Calculated properties

According to r²SCAN, Sr5Zr3F22 (P21212) has a powder SHG coefficient of 0.00 pm/V, a d_max for E(2ω) ∥ E(ω) of 0.00 pm/V and a Miller's rule coefficient Δ of 0.001 pm/V.
According to r²SCAN, Au3NbTe2Se2 (Cmm2, No. 35) has a powder SHG coefficient of 23.6 pm/V, a d_max for E(2ω) ∥ E(ω) of 36.7 pm/V and a Miller's rule coefficient Δ of 0.044 pm/V.
At the r²SCAN level, Sn3GeSe4 (Pm) shows a powder SHG coefficient of 73.5 pm/V, a d_max for E(2ω) ∥ E(ω) of 127 pm/V and a Miller's rule coefficient Δ of 0.029 pm/V.
At the r²SCAN level, Y2Si(PO4)2(P2O7) (P21212, No. 18) shows a powder SHG coefficient of 0.17 pm/V, a d_max for E(2ω) ∥ E(ω) of 0.23 pm/V and a Miller's rule coefficient Δ of 0.048 pm/V.
At the r²SCAN level, BeZnSn2As4 (I-4) shows a powder SHG coefficient of 77.2 pm/V, a d_max for E(2ω) ∥ E(ω) of 105 pm/V and a Miller's rule coefficient Δ of 0.052 pm/V.